Calculated properties

The 237Np Mössbauer spectrum of CdNp4O12 (C2/m) was studied in r2SCAN meta-GGA, where its mean IS (vs. NpAl$_2$) equals -48 mm/s.
Within r2SCAN+rVV10, 237Np Mössbauer spectroscopy of Cs$_2$CdNp$_3$S$_8$ (No. 8) is found to have a mean IS (vs. NpAl$_2$) of -4 mm/s.